DFT results

Al1 Hf2 Pd1 in No. 129 by r2SCAN → interband contribution to ε2 at 0.5 eV 66, interband contribution to ε2 at 0.75 eV 60, interband contribution to ε2 at 1 eV 39, interband contribution to ε2 at 1.25 eV 25, interband contribution to ε2 at 1.5 eV 21, interband contribution to ε2 at 2 eV 18
Bi1 Mg1 in No. 19 by HSE06 → computed direct band gap 0.32 eV, computed SOC-corrected band gap 0.00 eV
amorphous Ta50Al31Zr19 oxide by r2SCAN+rVV10 (remark: a learned potential made the glass) → mass per unit volume 6.366 g/cm3, Young's modulus 109.640 GPa, avg. CN of cations 5.536, bond length (mean) 1.964 Å, formation energy per atom (E_form) -3.180 eV/atom
amorphous Dy0.8Ta0.2O1.7 on GaN by r2SCAN (remark: a learned potential made the glass) → dielectric film density 8.175 g/cm3, electronic dielectric constant of the gate insulator 3.870